First-principles data

RbLu₂ScO₅ (P-6m2) | r²SCAN+rVV10 | cell volume per atom: 14.4 A^3/atom